Calculated properties

CsAsCl6 (space group F-43m) / SCAN / electron band mass 0.73 m₀
Ba4F10Sn (space group I4/m), CB electrons / r2SCAN + SOC / (PF/τ)_max (300 K) 8.9 ×10¹⁰ W/(m K² s) / (PF/τ)_max (600 K) 11 ×10¹⁰ W/(m K² s) / (PF/τ)_max (900 K) 9.8 ×10¹⁰ W/(m K² s)
WMoSn (space group I4/mmm) / r²SCAN / ε2 at 3 eV excluding the intraband (Drude) term 28 / ε2 at 5 eV excluding the intraband (Drude) term 17
K3(SeO4)F (space group I4/mcm), O vacancy / r2SCAN with HSE06 band edges (remark: further charges may be stable) / zero-phonon energy for electron capture at a centre of charge +1 4.88 eV / Franck–Condon shift for electron capture at charge +1 1.26 eV / mean phonon energy ħω for electron capture at q = +1 56 meV / lower limit of the Huang-Rhys parameter for electron capture at q = +1 22.5 / classical activation energy for non-radiative electron capture by a centre of charge +1 2.59 eV / peak emission energy Eem for electron capture at charge +1 (if radiative) 3.62 eV